Compound  Symmetry  Theory  Isochoric specific heat capacity (298 K) [J/(g K)]
BaTi3(BO3)4  C2  r2SCAN+U  0.616
β-CdP$_2$  -  DFT (r2SCAN)  0.376